DFT results

NiRhP (P4/nmm) by DFT (r2SCAN) => unit cell volume (6 atoms) 71.10 Å³
VGaBa2O6 (Fm-3m) by PET-MAD-S 1.6 (machine-learned potential) => volume of the conventional unit cell (Z = 4) 491.8 Å³
Al2LiNaTe4 (I-4) by HSEsol => unit cell volume 503.2 Å³, number of atoms in the cell 16
CoDyBa2O5 (P21) by PBE+U => conventional cell volume 304.6 Å³, number of formula units Z 2, volume per atom 16.92 Å³
Ti3SnO8 (Immm) by HSE12s => volume of the unit cell (24 atoms) 253.6 Å³
B4N2PSb (Cm) by rev-vdW-DF2 => unit-cell volume (Z = 2) 183.1 Å³
beta-zirconium nitride bromide by r2SCAN+rVV10 => unit cell volume (hexagonal axes, Z = 6) 337.1 Å³
NiPd6Co2 (Fmmm) by SevenNet-l3i5 (machine-learned potential) => conventional cell volume 496.7 Å³, number of atoms in the cell 36, volume per atom 13.80 Å³
half-Heusler NiMgSb (F-43m) by DFT (PBEsol) => volume of the conventional unit cell (Z = 4) 217.1 Å³
AlZn7 (I4/mmm) by r2SCAN+D3(BJ) => volume of the conventional unit cell (16 atoms) 227.6 Å³
CeNiC2 (Amm2) by HSE06+D3 => unit cell volume (Z = 2) 103.4 Å³, volume per atom 12.93 Å³
RhMnLaO4 (P4/nmm) by r2SCAN+U => volume of the unit cell 178.4 Å³, number of formula units Z 2, volume per atom 12.74 Å³
AlScN2 (P3m1) by DFT (r2SCAN) => unit cell volume 49.39 Å³, number of atoms in the cell 4
IrNaCs2O4 (I4/mmm) by DFT (r2SCAN) => unit cell volume (16 atoms) 324.0 Å³
LuTaP2 (P63/mmc) by DFT (r2SCAN) => cell volume V 143.4 Å³, number of atoms in the cell 8
Hf2SrRa2O7 (I4/mmm) by DFT (PBEsol) => cell volume 378.9 Å³, number of formula units Z 2
Ca2CoSn2O7 (P-421m) by PBE+U => unit cell volume 391.0 Å³, number of atoms in the cell 24
Mo3Ta3CN5 (P2) by hybrid DFT (HSE06) => volume of the conventional unit cell 123.9 Å³, number of atoms in the cell 12, volume per atom 10.33 Å³
MoW (Cmme) by SevenNet-0 (machine-learned potential) => volume of the unit cell 129.0 Å³, number of atoms in the cell 8
Sr3Ni4P4 (Immm) by DFT (r2SCAN) => unit cell volume 385.2 Å³, number of formula units Z 2, volume per atom 17.51 Å³
niobium sesquioxide (R-3) by DFT (r2SCAN) => cell volume V (hexagonal axes, Z = 12) 819.0 Å³
Nb2TaTiN4 (P4mm) by DFT (PBEsol) => unit cell volume (Z = 1) 81.85 Å³
Ir2CoFe13 (P4/mmm) by DFT (PBEsol) => unit cell volume (Z = 1) 185.2 Å³, volume per atom 11.58 Å³
GeSi3O8 (P-4) by hybrid DFT (HSE06) => cell volume V 185.8 Å³, number of atoms in the cell 12
NiFe64Si63 (Pm-3m) by DFT (r2SCAN) => unit cell volume (128 atoms) 1297 Å³, volume per atom 10.13 Å³
Fr2Pd2AuAs2 (C2/m) by r2SCAN+rVV10 => unit cell volume 442.4 Å³, number of formula units Z 2
InPtMg (Pnma) by DFT (r2SCAN) => unit cell volume (12 atoms) 230.5 Å³, volume per atom 19.21 Å³
GeBi2SeTe3 (Imm2) by PET-OMat-S (machine-learned potential) => volume of the unit cell (Z = 2) 495.3 Å³
Au2Cr (C2/m) by DFT (r2SCAN) => unit cell volume (Z = 2) 100.4 Å³
Sc8N5 (R-3m) by DFT (r2SCAN) => cell volume V (hexagonal axes, Z = 3) 567.5 Å³
SnMg2SiP4 (I-4) by r2SCAN+rVV10 => volume of the conventional unit cell 363.5 Å³, number of atoms in the cell 16
TiCsSSe (Pmm2) by DFT-LDA => volume of the unit cell 124.4 Å³, number of atoms in the cell 4, volume per atom 31.10 Å³